DFT results

LaScNi10 [Pmmm] was studied in r2SCAN meta-GGA, where its average Bader volume of La equals 19.1 Å³, its average Bader volume of Sc equals 10.8 Å³ and its average Bader volume of Ni equals 12.9 Å³.

Within r2SCAN+rVV10, C2H8N10 [No. 14] is found to have an average Bader volume of C of 4.3 Å³, an average Bader volume of H of 2.8 Å³ and an average Bader volume of N of 14.3 Å³.

Within r2SCAN meta-GGA, La3Pt7Au2 [No. 166] is found to have an average Bader volume of La of 20.0 Å³, an average Bader volume of Pt of 19.8 Å³ and an average Bader volume of Au of 19.3 Å³.

Within r2SCAN meta-GGA, ordered Ta1.5Nb0.5Os [No. 65] is found to have an average Bader volume of Ta of 14.0 Å³, an average Bader volume of Nb of 15.2 Å³ and an average Bader volume of Os of 20.7 Å³.

MgAu7Ga2Bi2 [No. 12] was studied in r2SCAN meta-GGA, where its average Bader volume of Mg equals 5.7 Å³, its average Bader volume of Au equals 23.0 Å³, its average Bader volume of Ga equals 15.8 Å³ and its average Bader volume of Bi equals 26.5 Å³.

Within r2SCAN meta-GGA, ScTaNbO6 [No. 102] is found to have an average Bader volume of Sc of 8.4 Å³, an average Bader volume of Ta of 9.0 Å³, an average Bader volume of Nb of 10.4 Å³ and an average Bader volume of O of 13.2 Å³.

Within r2SCAN+rVV10, CuHgPaTe3 [No. 11] is found to have an average Bader volume of Cu of 15.5 Å³, an average Bader volume of Hg of 36.4 Å³, an average Bader volume of Pa of 21.9 Å³ and an average Bader volume of Te of 38.4 Å³.

NiAu [No. 129] was studied in r2SCAN meta-GGA, where its average Bader volume of Ni equals 10.8 Å³ and its average Bader volume of Au equals 17.4 Å³.

LaYAc2O6 [No. 14] was studied in r2SCAN meta-GGA, where its average Bader volume of La equals 18.2 Å³, its average Bader volume of Y equals 12.4 Å³, its average Bader volume of Ac equals 22.5 Å³ and its average Bader volume of O equals 15.8 Å³.

Within r2SCAN meta-GGA, SrLa3Ir [No. 74] is found to have an average Bader volume of Sr of 29.9 Å³, an average Bader volume of La of 40.1 Å³ and an average Bader volume of Ir of 41.0 Å³.

Within r2SCAN meta-GGA, SrGa [No. 2] is found to have an average Bader volume of Sr of 22.7 Å³ and an average Bader volume of Ga of 36.1 Å³.

Zn4In2O7 [No. 194] was studied in r2SCAN meta-GGA, where its average Bader volume of Zn equals 11.0 Å³, its average Bader volume of In equals 12.2 Å³ and its average Bader volume of O equals 13.7 Å³.

TeSe2 [No. 1] was studied in r2SCAN+rVV10, where its average Bader volume of Te equals 33.8 Å³ and its average Bader volume of Se equals 28.9 Å³.

Au2AlSn [No. 11] was studied in r2SCAN meta-GGA, where its average Bader volume of Au equals 24.7 Å³, its average Bader volume of Al equals 7.5 Å³ and its average Bader volume of Sn equals 20.7 Å³.

TlVCl6 [R-3] was studied in r2SCAN+rVV10, where its average Bader volume of Tl equals 28.8 Å³, its average Bader volume of V equals 7.7 Å³ and its average Bader volume of Cl equals 25.9 Å³.

Within r2SCAN meta-GGA, VRu2Be [No. 123] is found to have an average Bader volume of V of 8.7 Å³, an average Bader volume of Ru of 18.5 Å³ and an average Bader volume of Be of 2.5 Å³.

Li4Dy3YS8 [No. 166] was studied in r2SCAN meta-GGA, where its average Bader volume of Li equals 3.9 Å³, its average Bader volume of Dy equals 15.3 Å³, its average Bader volume of Y equals 14.1 Å³ and its average Bader volume of S equals 31.3 Å³.

Within r2SCAN meta-GGA, ErPdSn [No. 62] is found to have an average Bader volume of Er of 16.6 Å³, an average Bader volume of Pd of 23.5 Å³ and an average Bader volume of Sn of 24.4 Å³.

cubic cadmium thioindate was studied in r2SCAN meta-GGA, where its average Bader volume of Cd equals 21.2 Å³, its average Bader volume of In equals 15.1 Å³ and its average Bader volume of S equals 27.8 Å³.

Ni2TiIn [No. 123] was studied in r2SCAN meta-GGA, where its average Bader volume of Ni equals 14.9 Å³, its average Bader volume of Ti equals 9.5 Å³ and its average Bader volume of In equals 17.9 Å³.

Ba2PaIrO6 [No. 225] was studied in r2SCAN meta-GGA, where its average Bader volume of Ba equals 22.6 Å³, its average Bader volume of Pa equals 14.9 Å³, its average Bader volume of Ir equals 13.0 Å³ and its average Bader volume of O equals 12.8 Å³.

Within r2SCAN meta-GGA, KCu4As2 [No. 166] is found to have an average Bader volume of K of 21.5 Å³, an average Bader volume of Cu of 13.0 Å³ and an average Bader volume of As of 25.7 Å³.

Within r2SCAN+rVV10, C11H4F3NS [No. 2] is found to have an average Bader volume of C of 9.2 Å³, an average Bader volume of H of 6.7 Å³, an average Bader volume of N of 16.4 Å³, an average Bader volume of S of 25.2 Å³ and an average Bader volume of F of 15.6 Å³.

Within r2SCAN+rVV10, Ag2CdBr2Cl2 [No. 31] is found to have an average Bader volume of Ag of 22.7 Å³, an average Bader volume of Cd of 19.9 Å³, an average Bader volume of Br of 34.3 Å³ and an average Bader volume of Cl of 29.7 Å³.